Calculated properties

At the DFT-r2SCAN level, La2MoO6 (space group I4_1/acd, no. 142) shows an orientation-averaged linear expansion coefficient α(300 K) of 10.2 10⁻⁶/K, a mean coefficient of linear thermal expansion from 300 to 1000 K of 11.2 10⁻⁶/K, a coefficient of thermal expansion at 300 K in the full quasiharmonic approximation of 10.8 10⁻⁶/K, a Grüneisen parameter γ at 300 K of 1.43, a thermal pressure slope α_V·K_T at 300 K of 3.1 MPa/K and a zero-point lattice expansion ΔV/V of 0.59 % of volume.
In the lab, GeO2 (P42/mnm) shows a linear thermal expansion coefficient of 4.51 10⁻⁶/K (tetragonal, 300 K, directional average) and a Grüneisen parameter of 1.166 (rutile, 293 K, thermal, from Hill average bulk modulus, ultrasonic pulse). According to DFT-r2SCAN, rutile GeO2 has an orientation-averaged linear expansion coefficient α(300 K) of 5.3 10⁻⁶/K, a mean coefficient of linear thermal expansion from 300 to 1000 K of 7.0 10⁻⁶/K, a coefficient of thermal expansion at 300 K in the full quasiharmonic approximation of 5.5 10⁻⁶/K, a Grüneisen parameter γ at 300 K of 1.25, a thermal pressure slope α_V·K_T at 300 K of 3.8 MPa/K and a zero-point lattice expansion ΔV/V of 0.79 % of volume.
At the DFT-r2SCAN level, Heusler Ru2MnGa (space group Fm-3m) shows an orientation-averaged linear expansion coefficient α(300 K) of 9.1 10⁻⁶/K, a mean coefficient of linear thermal expansion from 300 to 1000 K of 9.9 10⁻⁶/K, a coefficient of thermal expansion at 300 K in the full quasiharmonic approximation of 9.6 10⁻⁶/K, an electronic contribution to the CTE of 0.2 10⁻⁶/K, a Grüneisen parameter γ at 300 K of 2.05 and a thermal pressure slope α_V·K_T at 300 K of 6.0 MPa/K.
At the DFT-r2SCAN level, LaRu3B2 (space group P6/mmm, no. 191) shows an orientation-averaged linear expansion coefficient α(300 K) of 9.1 10⁻⁶/K, a mean coefficient of linear thermal expansion from 300 to 1000 K of 10.2 10⁻⁶/K, a coefficient of thermal expansion at 300 K in the full quasiharmonic approximation of 9.8 10⁻⁶/K, an electronic contribution to the CTE of 0.1 10⁻⁶/K, a Grüneisen parameter γ at 300 K of 2.22 and a thermal pressure slope α_V·K_T at 300 K of 5.9 MPa/K.